Calculated properties

ZnMn₂O₄F₂ [P4₂/mnm] by GGA-PBE → cell volume V (Z = 2) 185.4 Å³
ordered AlP₀.₅Sb₀.₅ [R3m] by revPBE+D3(BJ) → cell volume (hexagonal axes, 12 atoms) 285.8 Å³
PbHgO₂ [R-3m] by vdW-DF-C09 → volume of the unit cell (hexagonal axes) 240.9 Å³, number of atoms in the cell 12
ordered SrRu₂Si₁.₅Ge₀.₅ [Amm2] by PET-OMat-S (machine-learned potential) → unit cell volume 376.6 Å³, number of atoms in the cell 20
Zr3Ta2O11 [C2] by r²SCAN → conventional cell volume (Z = 2) 453.1 Å³
NiPdAu₂Sn₈ [I4/mmm] by HSE06 → cell volume (Z = 2) 558.2 Å³, volume per atom 23.26 Å³
Cu₂GaInSe₄ [I-4] by GGA-PBEsol → unit cell volume 364.1 Å³, number of formula units Z 2
AlAs (aluminium arsenide) by GFN1-xTB (tight binding) → unit cell volume (Z = 4) 173.5 Å³
TiGe₃O₈ [Imm2] by LDA → volume of the unit cell (Z = 2) 259.9 Å³
AgMnSbO4F2 [P-1] by r2SCAN+U+rVV10 → cell volume 205.4 Å³, number of formula units Z 2
Ti₂MoPd₃Ge₃ [Amm2] by r²SCAN → unit cell volume 277.3 Å³, number of atoms in the cell 18
CsCuThSe₃ [Cmcm] by r²SCAN → unit cell volume (Z = 4) 745.7 Å³
Li₄RhO₄ [P-1] by r²SCAN → conventional cell volume (9 atoms) 91.26 Å³, volume per atom 10.14 Å³
Sr₄ZrO₆ [R-3c] by r²SCAN → unit-cell volume (hexagonal axes) 1040 Å³, number of formula units Z 6
Na₃Sm₃HfS₈ [R-3m] by r²SCAN → unit cell volume (hexagonal axes) 1103 Å³, number of atoms in the cell 45
HfTiV2O8 [Immm] by MACE-MPA-0 (machine-learned potential) → volume of the unit cell 266.7 Å³, number of atoms in the cell 24
InSnGeTe [P-3m1] by r²SCAN → cell volume V 265.1 Å³, number of atoms in the cell 8
ScHf2Sb [Cmcm] by r²SCAN → unit cell volume (Z = 4) 367.4 Å³
Ca₂YInSe₄ [Cmmm] by r2SCAN+rVV10 → unit cell volume (16 atoms) 432.3 Å³
Sr (strontium) [Im-3m] by r²SCAN → cell volume V (2 atoms) 111.0 Å³
TaSe₂ (tantalum(IV) selenide) [P6₃mc] by r2SCAN+rVV10 → unit cell volume (Z = 2) 134.0 Å³
Ti4RuAg [P4/mmm] by r²SCAN → cell volume V 97.22 Å³, number of formula units Z 1
BaSrPo2 [P4/mmm] by PET-MAD-S 1.6 (machine-learned potential) → unit cell volume 171.3 Å³, number of formula units Z 1
TaHfSi2 [Pmmn] by GGA-PBEsol → unit-cell volume (8 atoms) 131.0 Å³